First-principles data

When electrons in Ba2HfO4 (I4/mmm) is calculated with r2SCAN + spin-orbit coupling, the Seebeck coefficient at 600 K and a carrier concentration of 1e+18 cm⁻³ is -529 μV/K, the Seebeck coefficient at 600 K and a carrier concentration of 1e+19 cm⁻³ is -334 μV/K, the Seebeck coefficient at 600 K and a carrier concentration of 1e+20 cm⁻³ is -170 μV/K and the Seebeck coefficient at 600 K and a carrier concentration of 1e+21 cm⁻³ is -90 μV/K.
We ran DFT (r2SCAN) on monoclinic yttrium disulfide (P21/c, No. 14) (at 300 K) and found that its 50% thermal conductivity accumulation frequency is 68 cm⁻¹ and its 90% thermal conductivity accumulation frequency is 164 cm⁻¹.
We ran r2SCAN+rVV10 on MgC2S2O6F6 (R-3) and found that its average electron effective mass is 1.00 m_e.
We ran revM06 on monoclinic C2H4Sb4 (Cc, No. 9) and found that its computed smallest valence-to-conduction band gap at the same k-point is 3.267 eV.